CdZnSi₂P₄ (space group I4̄) / r2SCAN shifted to the HSE06 gap / calculated onset above band gap: 0.58 eV / onset of direct absorption at 10 per μm: 3.17 eV / direct absorption at 589 nm: 0.00 per μm / efficiency of an ideal solar cell 0.5 μm thick by direct absorption: 8.3 %
PdTeO₃ (space group C2/m) / r2SCAN+rVV10 shifted to the HSE06 gap / calculated onset above band gap: 0.91 eV / onset of direct absorption at 10 per μm: 3.31 eV / direct absorption at 589 nm: 0.16 per μm / efficiency of an ideal solar cell 0.5 μm thick by direct absorption: 8.9 %